First-principles data

Within r²SCAN, W₂₃FeN₄₈ (C222) is found to have a total magnetic moment of 0.00 μB/formula unit.

CsO₃ (P2₁/c) was studied in r2SCAN+U (remark: the magnetic order is undecided), where its magnetic moment equals 0.00 μB per formula unit.

Ga4As3N (P-43m) was studied in r²SCAN, where its magnetic moment equals 0.00 μB per formula unit.

RaBr₂ (P4₂/mnm) was studied in r2SCAN+rVV10, where its net moment per formula unit equals 0.00 μB.

WNbCo6 (P-6m2) was studied in PBEsol, where its total magnetic moment per formula unit equals 0.00 μ_B.

Within r²SCAN, RhLi₃H₄ (Pmmm) is found to have a total spin moment per formula unit of 0.00 μB.

Within PBEsol, CeAu2Mg (Fm-3m) (remark: another spin order may be lower) is found to have a total spin moment per formula unit of 0.54 μB.

Within revTPSS, ScNbFe2CoSi (Cmc21) is found to have a magnetic moment per formula unit of 0.00 μB.

Within r²SCAN, Fe₃Te (P6₃/mmc) is found to have a net moment per formula unit of 0.00 μB.

FeNb₃ (Pm-3n) was studied in r²SCAN, where its magnetic moment per formula unit equals 0.00 μB.

LaAsO₃ (P2₁/m) was studied in HSE06, where its magnetic moment equals 0.00 μB per formula unit.

Sr2BiFeO6 (Cmc21) was studied in r2SCAN+U, where its total magnetic moment per formula unit equals 3.0 μ_B.

NpCrBa₂O₆ (Fm-3m) was studied in PBEsol, where its magnetic moment equals 0.00 μB per formula unit.

Nb₃P (P4₂/n) was studied in r²SCAN, where its magnetic moment per formula unit equals 0.00 μB.

Within r2SCAN+rVV10, IrTa₈ (I4/mmm) is found to have a net magnetic moment of 0.00 μB per formula unit.

Within PBEsol, VAlNa₂O₄ (P2/m) (remark: not the ground state) is found to have a magnetic moment per formula unit of 0.00 μB.